Simulation summary

Q: What does r²SCAN give for NiLi2N (space group No. 191)?
A: The formation energy is -0.39 eV/atom.

Task: estimate the r²SCAN result for ZrCaH4 (space group No. 123).
Answer: volume 10.6 Å³/atom

Q: What does r²SCAN give for ZnMnBaP2 (space group No. 119)?
A: The formation energy is -0.93 eV/atom.

Task: estimate the GGA-PBEsol result for GeO2 (space group C2221).
Answer: theoretical smallest direct gap 3.264 eV
Experiment gives GeO2 (rutile, P42/mnm) a band gap of 4.68 eV.

Task: estimate the r²SCAN result for InEu (space group No. 221).
Answer: formation energy -0.59 eV/atom

Q: What does r²SCAN give for PdLi3H3 (space group No. 123)?
A: The formation energy is -0.44 eV/atom.

Task: estimate the GGA-PBEsol result for 3R-CuInO2.
Answer: lowest optical phonon at the zone centre (negative if imaginary) 123.5 cm⁻¹, mean lattice thermal conductivity at 300 K 26.91 W/(m K), lattice thermal conductivity across the c axis at 300 K 24.17 W/(m K), lattice thermal conductivity along the c axis at 300 K 32.38 W/(m K) and mean lattice thermal conductivity at 300 K with a single isotope of each element 27.52 W/(m K)

Task: estimate the GGA-PBE result for CdTeO3 (space group No. 62).
Answer: formation energy -1.06 eV/atom
When CdTeO3 (amorphous) is measured, the formation enthalpy is -618 kJ/mol.